Calculated properties

Cr5VW4 (space group P4/mmm, tetragonal) by r²SCAN -> (ρλ)_max (worst transport axis) 17.7 ×10⁻¹⁶ Ω m², degree of transport spin polarisation -19 %
AlFe4Y4 (space group C2/m, monoclinic) by r²SCAN -> (ρλ)_max (worst transport axis) 71.9 ×10⁻¹⁶ Ω m²